First-principles data

PET-MAD, by classical dynamics at 300 K run on Re9Al8Si10 (space group I4mm), temperature: 1600 finished: linear thermal expansion at 300 K in dynamics under a universal potential = 8.2 10⁻⁶/K